Computed values

* tetragonal K2Ni(CN)2 [P42/mnm, tetragonal]: r²SCAN+rVV10 magnetic moment 0.00 μB per atom
* monoclinic In12TaSb3O28 [C2/m, monoclinic]: DFT-HSE06 magnetic moment 0.00 μB per atom
* L10 PtMn: SCAN magnetic moment 0.00 μB per atom
* triclinic BaLaCuRuO6 [P1, triclinic]: DFT-r2SCAN magnetic moment 0.00 μB per atom
* SbB3Se6 [P-1]: r²SCAN+rVV10 magnetic moment 0.00 μB per atom
* Ni8Zn2As [Immm]: DFT-r2SCAN magnetic moment 0.00 μB per atom
* tetragonal Na4In3AlTe8 [P-4, tetragonal]: r²SCAN+rVV10 magnetic moment 0.00 μB per atom
* orthorhombic YMg14Nb [Amm2, orthorhombic]: DFT-r2SCAN magnetic moment 0.00 μB per atom
* LuNi3Cu2 [R3m]: DFT-r2SCAN magnetic moment 0.00 μB per atom
* monoclinic C5H3ClCuN2O2 [Pc, monoclinic]: r²SCAN+rVV10 magnetic moment 0.00 μB per atom
* tetragonal Sc4AgCu [P4/mmm, tetragonal]: HISS magnetic moment 0.45 μB per atom
* trigonal Ba3FeSn2O9 [P-3m1, trigonal], under an applied pressure of 10 GPa: PBEsol+SOC (remark: doubtful: the smearing may have much effect on the result) magnetic moment 0.27 μB per atom